Calculated properties

According to r2SCAN+rVV10, cubic ZrO2(111) grown on TiO2(100) [P4_2/mnm] has an ideal work of separation of 1.50 J/m^2, a minimum interfacial distance of 1.80 Å and an interfacial dipole energy of -0.720 eV.

At the PBEsol level, cubic CsPbCl3 in Pm-3m (-1% biaxial strain in the (001) plane) shows an E_strained − E_unstrained of 1.928 meV per atom and a mean in-plane normal stress in the tension-positive convention of -0.700 GPa.

According to HSE06 + spin-orbit coupling, Ge/GaAs0.0625P0.625Sb0.3125 on MgS(110) has a valence band offset of Ge with respect to GaAs0.0625P0.625Sb0.3125 of 0.447 eV, a calculated band gap of Ge of 0.713 eV and a calculated band gap of GaAs0.0625P0.625Sb0.3125 of 1.505 eV.

According to r2SCAN+rVV10 shifted to the HSE06 gap, AgMgGaTe3 in Cm has a calculated absorption threshold measured from the band-gap energy of 0.15 eV, an absorption threshold for vertical transitions at α = 10 μm⁻¹ of 2.61 eV, a direct absorption coefficient at 589 nm of 6.1 per μm and a maximum theoretical PV efficiency for a 0.5-micrometer-thick absorber (direct absorption only) of 28.2 %.

At the r2SCAN level, Gd3Mg2Au3In in Amm2 shows a magnetic moment of 0.00 μB/atom.

At the r2SCAN level, Ba3NF3 in P21/m shows an electron–LO-phonon coupling constant αe of 4.48, an electron-polaron binding energy Eb of 189 meV, a Fröhlich α (holes) of 10.3 and an averaged LO-phonon energy ELO of 40 meV.

According to rVV10, LiSeO3F in C2/m has a V/N of 13.8 Å3/atom.

At the HSE06 level, La2VWN4 in Pmma (2 + 2 superlattice) shows a calculated band gap Eg of 0.00 eV.

At the r2SCAN+rVV10 level, RbYScBr6 in P-31c shows a V/N of 36.2 Å3/atom.

According to r2SCAN, Mg4Zn3Sb2O12 in C2/c has an average Bader volume of Mg of 4.5 Å³, an average Bader volume of Zn of 11.1 Å³, an average Bader volume of Sb of 9.0 Å³ and an average Bader volume of O of 13.7 Å³.

At the GW (G0W0@HSE06) level, Sn4AsIBr4 in Cm shows a calculated band gap Eg of 1.25 eV.

According to r2SCAN, PtCuZn4 in C2/m has a single-crystal elastic constant C44 of 71.2 GPa, a single-crystal elastic constant C55 of 37.0 GPa, a single-crystal elastic constant C66 of 72.5 GPa, a single-crystal elastic constant C15 of 6.6 GPa, a single-crystal elastic constant C25 of 0.0 GPa and a single-crystal elastic constant C35 of -7.3 GPa.

According to r2SCAN, Gd4Hf3O12 in P-1 has a single-crystal elastic constant C44 of 86.8 GPa, a single-crystal elastic constant C55 of 82.2 GPa, a single-crystal elastic constant C66 of 97.7 GPa, a single-crystal elastic constant C14 of -7.4 GPa, a single-crystal elastic constant C15 of 1.1 GPa and a single-crystal elastic constant C16 of 1.8 GPa.

According to r2SCAN+rVV10, PtO(SeO4) in P2_1/c has a density of 6.68 g/cm³, an energy relative to competing phases of 94 meV per atom and an energy of cohesion of 3.84 eV atom⁻¹.

According to LDA, Ni6InSb in P-6m2 (same cell size and shape as Pd6InSb) has an average DOS within approximately ±0.2 eV of the Fermi level of 1.255 states/eV per atom.

At the PBEsol level, Ge5Sn in Cmmm shows a density of 6.733 g/cm³, a mean nearest-neighbor separation of 2.908 Å, an a-axis lattice constant of 4.423 Å, a b of 11.92 Å, a unit cell dimension c of 4.510 Å and a mean distance between the germanium site and the 12 closest atoms of 3.038 Å.